Simulation summary

r2SCAN+rVV10 gives orthorhombic Y3SnTe2 [Immm] (remark: metallic, and in good metals electrons carry most of the heat) a bulk modulus divided by modulus of rigidity of 1.65, a longitudinal sound velocity of 4.35 km/s, a transverse speed of sound of 2.51 km/s, a v_m of 2.79 km/s, a θ_Debye of 269 K and a theoretical minimum κ_L of 0.55 W m-1 K-1.
PET-OMAD-S (machine-learned potential) gives monoclinic CaGa2Se2Te2 [C2] a lowest zone-centre optic mode frequency (negative when imaginary) of 55.41 cm⁻¹.